r2SCAN+rVV10 predicts that Ba4Te3 (R-3m) has a magnetic moment of 0.00 μB per formula unit.

DFT-r2SCAN predicts that Cu2Ga7Y3 (Cmmm) has a magnetic moment of 0.00 μB per formula unit.

DFT-r2SCAN predicts that InBO3 (P6322) has a magnetic moment of 0.00 μB per formula unit.

BEEF-vdW gives Mn4PdPt3 (I4/mmm) a magnetic moment of 0.00 μB per formula unit.